* Ir$_6$BeGa$_4$Al [#12], (11$\bar{1}$) face: r2SCAN surface formation energy 1.75 J/m^2
* SrTa$_2$Nb$_2$O$_6$ [#123], neutral oxygen monovacancy (2-fold site), pure-element reservoirs, 33-atom supercell: HSE06 (remark: doubtful: it includes the strain energy of another functional's geometry) formation energy 5.40 eV
* RhAsTe [#198], holes: HSE06 with spin–orbit coupling maximum power factor per unit relaxation time (PF/τ) at 300 K 23 ×10¹⁰ W/(m K² s), maximum power factor per unit relaxation time (PF/τ) at 600 K 66 ×10¹⁰ W/(m K² s), maximum power factor per unit relaxation time (PF/τ) at 900 K 100 ×10¹⁰ W/(m K² s)
* InAl$_2$AsP$_2$ [#156]: PBEsol average electron effective mass 0.34 m_e
* A15 Mo$_3$Ge: r2SCAN, from the Fermi surface average unscreened plasma frequency 5.77 eV
* Na$_2$CuZnF$_8$ [#65]: r2SCAN closest Cu–F contact distance 1.81 Å, closest Zn–F contact distance 1.83 Å, closest Na–F contact distance 2.21 Å
* La$_2$ZnO$_4$ [#64], neutral oxygen monovacancy: r2SCAN change in total cell magnetization due to one vacancy 0.00 μB
* Ho$_2$Zn(SO$_4$)$_2$(TeO$_3$)$_2$ [#2]: HSE06 optical dielectric constant 3.17, refractive index 1.78, n$_{max}$ − n$_{min}$ 0.095, normal-incidence reflectivity from ε$_∞$ 0.079, electronic contribution to the polarizability 28.3 Å³ per formula unit
* amorphous Te-Ge-In (38 at.% Ge and 12 at.% In, balance Te): r2SCAN+rVV10 (remark: a learned potential made the glass) dens. 5.64 g/cm³
* RbBa2BiO5 [Immm]: r2SCAN average electron effective mass 0.87 m_e
* Sc$_2$CAs [#194]: r2SCAN real part of the dielectric constant at a wavelength of 633 nm 3.4, ε″(633 nm) 11
* ordered InAs$_{0.5}$P$_{0.5}$ [#123], m/n superlattice, m = 1, n = 1: r2SCAN D(E) averaged from about 0.4 eV below to about 0.4 eV above E$_F$ 0.485 states/eV per atom, arithmetic mean of the Voigt and Reuss shear moduli 38.09 GPa, E$_{VRH}$ 98.11 GPa, ν$_{VRH}$ 0.288, polycrystalline longitudinal sound velocity 4.486 km/s, transverse elastic wave velocity in the polycrystal 2.448 km/s
* c-Zr3N4 [I-43d], (100) surface, ending in half a plane of Zr over 2 N, from the bulk band edges: r2SCAN surface electron affinity (EA) 2.43 eV
* Hg5CdS6 [P31m], (21-30) surface: r2SCAN surface formation energy 0.23 J/m^2
* ω-Zr [#191]: r2SCAN small-sphere absorption in water over the 400–700 nm range 11 μm²/μm³, small-sphere absorption in water over the 700–1350 nm range 4.5 μm²/μm³
* Ta$_2$GaC [#166]: r2SCAN (remark: metallic, and in good metals electrons carry most of the heat) electronic thermal conductivity κ$_e$ at 300 K estimated using the Wiedemann-Franz law 23 W/mK, bulk/shear modulus ratio 2.93, longitudinal speed of sound 4.70 km/s, transverse speed of sound 2.28 km/s, average speed of sound 2.56 km/s, Debye temp. 313 K, κ$_{min}$ 0.87 W/mK